Simulation summary

When a (101̄0)-oriented surface of YPd₂Si [No. 194] (11.0 Å film) is calculated with HISS (remark: doubtful: it includes the strain energy of another functional's geometry), the specific surface energy is 1.71 J m-2.
When Au₃Ir in contact with a-SiO₂ is calculated with r²SCAN with HSE06 band edges (remark: a learned potential made the glass; doubtful), the Schottky barrier Φ_p is 4.419 eV.